Task: estimate the PET-MAD-S 1.6 (machine-learned potential) result for Ti2Pd2In (P4/mbm).
Answer: volume of the unit cell 169.5 Å³ and number of formula units Z 2

Q: What does r2SCAN give for Fe6 Ga2 Ir3 O18 Sc1 (P-31m)?
A: The volume of the conventional unit cell is 323.7 Å³ and the number of formula units Z is 1.

Task: estimate the r2SCAN result for Li4NCl (R-3m).
Answer: unit cell volume (hexagonal axes, 18 atoms) 224.5 Å³ and volume per atom 12.47 Å³

Task: estimate the r²SCAN+U result for manganese rhenium oxide (Mn3ReO6) (P1).
Answer: volume of the unit cell 220.0 Å³ and number of formula units Z 2

Task: estimate the r²SCAN+rVV10 result for ordered Hf1.5Ti0.5NCl2 (Pm).
Answer: unit cell volume 168.2 Å³ and number of atoms in the cell 10

Q: What does r²SCAN+rVV10 give for C11H9BrN2O2 (P-1)?
A: The conventional cell volume (50 atoms) is 522.0 Å³.

Q: What does PET-MAD-S 1.6 (machine-learned potential) give for potassium rubidium tungsten chloride (KRbWCl6) (F-43m)?
A: The unit cell volume is 949.1 Å³ and the number of atoms in the cell is 36.

Q: What does r²SCAN+rVV10 give for C18H16AuCl2N2P (P-1)?
A: The unit cell volume (80 atoms) is 879.2 Å³.

Task: estimate the r2SCAN result for the La-Sc-Mg-Au compound LaSc2MgAu4 (R-3m).
Answer: conventional cell volume (hexagonal axes, Z = 3) 513.1 Å³

Q: What does r2SCAN give for ordered Rb2Zr0.5Ti0.5Bi2 (I222)?
A: The unit cell volume is 888.4 Å³ and the number of atoms in the cell is 20.

Q: What does r²SCAN+rVV10 give for La4GaTeSe2 (P2/m)?
A: The unit cell volume (8 atoms) is 243.4 Å³.

Task: estimate the PBEsol result for Mg2 Pb1 Pd8 Sn3 Y2 (Cm).
Answer: cell volume (Z = 2) 573.4 Å³

Q: What does PBEsol give for silver aluminum selenide (AgAlSe2) (Pna21)?
A: The unit-cell volume is 385.5 Å³ and the number of formula units Z is 4.

Task: estimate the r2SCAN result for Er4 Si1 Te3 (Cmmm).
Answer: cell volume 438.7 Å³ and number of atoms in the cell 16

Q: What does r²SCAN+rVV10 give for lithium indium oxide (LiInO2) (R-3m)?
A: The cell volume (hexagonal axes) is 129.2 Å³ and the number of formula units Z is 3.

Q: What does SCAN give for magnesium lanthanum nickel arsenide (MgLaNi2As2) (P-3m1)?
A: The cell volume is 102.1 Å³ and the number of atoms in the cell is 6.

Task: estimate the r2SCAN result for Li2SrO2 (P-3m1).
Answer: conventional cell volume 59.80 Å³ and number of formula units Z 1

Q: What does PBE give for lithium silver niobium oxide (LiAgNb2O6) (R3)?
A: The unit-cell volume (hexagonal axes, 30 atoms) is 382.5 Å³.

Task: estimate the MACE-MPA-0 (machine-learned potential) result for magnesium chromate (MgCrO4) (Cmcm).
Answer: volume of the conventional unit cell 305.8 Å³ and number of atoms in the cell 24

Q: What does PBE+D3 give for barium silver selenide (BaAg2Se2) (I4/mmm)?
A: The conventional cell volume (Z = 2) is 245.0 Å³ and the volume per atom is 24.50 Å³.

Task: estimate the PBEsol result for lead hafnium oxide (Pb6HfO8) (Fm-3m).
Answer: unit cell volume 1061 Å³ and number of formula units Z 4

Task: estimate the r2SCAN result for Ir3Zn7 (C2/m).
Answer: conventional cell volume (Z = 2) 272.7 Å³

Q: What does PBEsol give for Au1 Br3 Cl1 Na5 (Cm)?
A: The unit cell volume is 504.8 Å³ and the number of atoms in the cell is 20.

Q: What does r²SCAN+rVV10 give for Bi1 Cs10 Cu4 Li1 Nb4 Te20 (C2)?
A: The volume of the unit cell (Z = 2) is 3046 Å³ and the volume per atom is 38.07 Å³.